compound & symmetry & functional & computed bandgap energy [eV] \\
\hline
Fr$_{2}$TiS$_{3}$ & Cmcm & r²SCAN+rVV10 & 1.57 \\
CuLi$_{2}$RbSe$_{2}$ & I4/mmm & hybrid DFT (HSE06) & 3.27 \\